DFT results

When MnSb3 in Im-3 is calculated with r2SCAN, the cell volume is 891.2 Å³, the number of atoms in the cell is 32 and the volume per atom is 27.85 Å³.
We ran LDA on ZrV₃ in #225 and found that its volume of the conventional unit cell (16 atoms) is 232.3 Å³.
When LiBa3N in P63/mmc is calculated with PBEsol, the cell volume (Z = 2) is 388.1 Å³.
When Y2HfTiZn12 in P-6m2 is calculated with PBEsol, the unit cell volume is 259.2 Å³ and the number of formula units Z is 1.
When ReGeAs in P21/m is calculated with r2SCAN, the volume of the conventional unit cell is 194.0 Å³ and the number of formula units Z is 4.
When Hf₂NbMoC₄ in #160 is calculated with PBE, the unit-cell volume (hexagonal axes) is 279.1 Å³, the number of atoms in the cell is 24 and the volume per atom is 11.63 Å³.
When Na2YbWO4(PO4) in Ibca is calculated with r2SCAN, the unit cell volume is 1470 Å³, the number of atoms in the cell is 104 and the volume per atom is 14.13 Å³.
When MnIr in #51 is calculated with r2SCAN, the conventional cell volume (Z = 2) is 54.70 Å³ and the volume per atom is 13.68 Å³.
When ZnHg₃Te₄ in #38 is calculated with Stillinger-Weber (force field), the volume of the unit cell is 516.6 Å³, the number of formula units Z is 2 and the volume per atom is 32.29 Å³.
We ran LDA on molysite (FeCl3) in R-3 (remark: not the ground state) and found that its conventional cell volume (hexagonal axes) is 498.9 Å³ and its number of atoms in the cell is 24.
We ran LDA on ScGaAlN₃ in #44 and found that its unit cell volume is 113.9 Å³ and its number of formula units Z is 2.
When BiBr₃ in #14 is calculated with r2SCAN+D3(BJ), the cell volume V is 285.6 Å³ and the number of formula units Z is 2.
We ran LDA on ordered CdS₀.₈Se₀.₂ in #139 and found that its unit cell volume is 394.9 Å³, its number of atoms in the cell is 20 and its volume per atom is 19.74 Å³.
When Co₂CrFe₃O₈ in #166 is calculated with MACE-MPA-0 (machine-learned potential), the cell volume (hexagonal axes, Z = 3) is 470.7 Å³.
We ran PBEsol on AgCuNiSn in #216 and found that its cell volume is 234.0 Å³ and its number of formula units Z is 4.
When YBC in P-6m2 is calculated with BEEF-vdW, the unit cell volume (Z = 1) is 32.01 Å³.